TiRhCuZn (space group I$\bar{4}$m2); r2SCAN; σ$_{abs}$/V for a small spherical nanoparticle in water at λ = 400–700 nm: 11 μm²/μm³; σ$_{abs}$/V for a small spherical nanoparticle in water at λ = 700–1350 nm: 3.8 μm²/μm³
NiNb$_4$S$_8$ (0001) (space group P6$_3$/mmc), Ni termination above 4 S; r2SCAN; WF: 4.37 eV
epsilon-tantalum nitride (space group P$\bar{6}$2m), tantalum-site lutetium (LuTa) (6-fold site), 1 in 18; HSE06; substitutional energy: -0.29 eV
Ba$_2$AcNpS$_6$ (space group P2$_1$/c); r2SCAN+rVV10; energy above the convex hull: 101 meV/atom; atomisation energy per atom: 5.30 eV per atom; ρ: 5.24 g/cm³; formation energy per atom including spin-orbit coupling: -2.144 eV per atom